r2SCAN predicts that Sr3(BO3)2 (space group Pnnm, orthorhombic) has a computed energy band gap of 4.18 eV.
r2SCAN gives BaSiO3 (space group C2/c, monoclinic) (at 600 K) a κph ∥ a of 1.4 W/m·K, a κ_lat (b axis) of 1.3 W/m·K and a LTC along the c-axis of 1.6 W/m·K.
r2SCAN gives ordered YAs0.8P0.2 (space group I4/m, tetragonal) an electron-phonon resistivity at 300 K of 38.0 μΩ-cm.
r2SCAN gives Zr4InC2Bi (space group P-6m2, hexagonal) a Vzz at the In nucleus of -29.3 ×10²¹ V/m², an EFG asymmetry (In) of 0.00, an In quadrupolar coupling magnitude of 548 MHz, a frequency of the uppermost In NQR line of 91.3 MHz, a Vzz at the C nucleus of 0.16 ×10²¹ V/m² and an EFG asymmetry (C) of 0.00.
r2SCAN gives Zn5Ge (space group Cmmm) an imaginary part of the interband dielectric function at 0.5 eV of 131, an imaginary part of the interband dielectric function at 0.75 eV of 74, an imaginary part of the interband dielectric function at 1 eV of 56, an imaginary part of the interband dielectric function at 1.25 eV of 45, an imaginary part of the interband dielectric function at 1.5 eV of 34 and an imaginary part of the interband dielectric function at 2 eV of 25.
r²SCAN+U predicts that the (110) surface of BaNiPdO4 (space group Imma) (ending in half a plane of Ba over 2 O) has an outward relaxation of surface Ba atoms relative to the slab center of -0.03 angstrom.
r²SCAN+rVV10 shifted to the HSE06 gap gives BaHfSeS2 (space group P4/mmm, tetragonal) a refractive index n (λ → ∞) of 2.84, an electronic dielectric constant of 8.09, a refractive index at 589 nm of 3.44, a long-wavelength birefringence of 0.005, a double refraction for 589 nm light of 0.042 and a direct absorption edge (α = 1 μm⁻¹) of 1.68 eV.
r²SCAN+rVV10 gives MgGeSb2 (space group I-42d) (at 600 K) a phononic part of the thermal conductivity of 3.4 W/m·K, a lattice thermal conductivity κ_pure of isotopically pure material of 3.5 W/m·K, a lattice thermal conductivity including grain-boundary scattering (100 nm grains) of 2.0 W/m·K, a lattice heat diffusivity of 2.6 mm²/s, a ρc_v of 1.31 MJ/(m³ K) and a heat-capacity-weighted anharmonic linewidth (% of frequency) of 2.3.
AM05 gives Sn2GeC5 (space group Imm2) a density of states within about 0.4 eV of the Fermi energy of 0.282 states/eV per atom.
LDA gives Cs3KPt2H4 (space group P-4m2, tetragonal) an average electron effective mass of 0.64 m_e.
r²SCAN+rVV10 gives BaPtBi2 (space group Cmmm, orthorhombic) a shear modulus of elasticity of 22.1 GPa, a tensile modulus of 58.5 GPa, a Poisson's ratio σ of 0.32, a calculated density of 10.2 g/cm3, a B of 53.3 GPa and an elastic anisotropy (universal index) of 4.3.
r2SCAN predicts that CaSc3Ni8 (space group R3m, rhombohedral) has a real part of the dielectric constant at a wavelength of 633 nm of -9.1 and an imaginary part of the dielectric function at 633 nm of 22.
r²SCAN50 gives InGa5P4As2 (space group P3m1, trigonal) an atomic volume of 21.4 Å³ per atom.
HSE06 gives FePd5Sb (space group P4/mmm, tetragonal) (-0.75% uniaxial strain along [110]) a computed energy band gap of 0.00 eV.
r2SCAN gives Cd2ZnS3 (space group Imm2, orthorhombic) a heat of formation of -0.85 eV/atom.
r2SCAN predicts that Y3Ni2PdIn3 (space group P-62m) has an imaginary part of the interband dielectric function at 3 eV of 13 and an imaginary part of the interband dielectric function at 5 eV of 6.2.
r²SCAN+U predicts that Mg14CoVO16 (space group Pmmm) has an rms atomic displacement of magnesium per Cartesian direction at 0 K of 0.047 angstrom, an rms atomic displacement of cobalt per Cartesian direction at 0 K of 0.038 angstrom, an rms atomic displacement of vanadium per Cartesian direction at 0 K of 0.036 angstrom and an rms atomic displacement of oxygen per Cartesian direction at 0 K of 0.051 angstrom.
a dielectric-dependent hybrid + SOC gives BaTiO3/PbSnO3 on BaTiO3(001) a band offset VBM(BaTiO3) − VBM(PbSnO3) of -0.212 eV, a computed Eg(BaTiO3) of 3.187 eV and a computed Eg(PbSnO3) of 3.181 eV.
vdW-DF-C09 gives Na2AgTl3S6 (space group C2/m, monoclinic) (+2.25% biaxial strain in the (001) plane, other dimensions held) a computed smallest direct gap of 0.386 eV.
r²SCAN+rVV10 with HSE06 band edges predicts that AlInAs2(100) [zincblende (110)] covered by cubic CuI(110) (remark: not checked against measurements) has a band offset VBM(CuI) − VBM(AlInAs2) of -0.31 eV and a band offset CBM(CuI) − CBM(AlInAs2) of 0.84 eV.
r2SCAN predicts that Sc2TcNi(2 1 1) surface (space group P4/mmm, tetragonal) has a surface energy per unit area of 1.73 J m-2.
SG4 gives Ba2HgSbBi(1 0 0) surface (space group Cmc2_1, orthorhombic) (9.8 Å film) a surface electron affinity (EA) of 2.79 eV.
r2SCAN gives KCuMgS2 (space group P2/c) an electron DOS effective mass of 0.92 m_e, an effective density of states for electrons at room temperature of 2.2e+19 per cm³, an energy difference between the first and second conduction bands of 0.21 eV, a hole eff. mass of 1.7 m_e, a valence band DOS mass of 3.4 m_e and a NV (300 K) of 1.6e+20 per cm³.
r2SCAN gives MgAgAu4Zn2 (space group R-3m) a Bader partial charge averaged over Mg sites of 1.64 e, a Bader partial charge averaged over Ag sites of 0.19 e, a Bader partial charge averaged over Au sites of -0.75 e and a Bader partial charge averaged over Zn sites of 0.58 e.
r2SCAN gives PtGe2 (space group P-1, triclinic) a real part of the dielectric constant at a wavelength of 633 nm of 4.2 and an imaginary part of the dielectric function at 633 nm of 24.
r2SCAN gives MnSc4AlNb6O24 (space group P-1, triclinic) an atomic volume of 11.3 Å³ per atom.
r2SCAN predicts that NaTi2(PO4)3 (space group R-3c) has an αe of 9.63, a hole Fröhlich coupling constant of 3.78, a polaronic binding energy of a hole of 362 meV, an effective mass of the hole polaron of 5.2 m_e and an average ħω_LO of 91 meV.
r2SCAN gives LaZr9O20 (space group P1, triclinic) a shear modulus of elasticity of 73.5 GPa, a tensile modulus of 197 GPa, a Poisson's ratio σ of 0.34, a calculated density of 5.97 g/cm3, a B of 198 GPa and an elastic anisotropy (universal index) of 1.5.
r²SCAN+rVV10 predicts that NiPaSn2S5 (space group Cmc2_1, orthorhombic) has a net magnetic moment μ of 0.00 μ_B/atom.
r2SCAN predicts that the (103) surface of CaMnIrGe2 (space group I-4m2) (ending in Ir over Ge and, on the other side, ending in Mn over Ge) has an averaged surface energy E_surf of 1.11 J m-2 and an average isotropic surface stress (positive = tensile) of 0.0 N/m.
GW (G0W0@PBE) predicts that CdZn2STe2 (space group Imm2, orthorhombic) has a computed energy band gap of 1.57 eV.
HSE06+BSE gives CFN (space group Imm2, orthorhombic) a ground-state direct-exciton binding energy of 4.151 eV, an excitation energy of the lowest-lying bright excitonic state of 4.415 eV and a refractive index at 589 nm including excitonic effects of 1.511.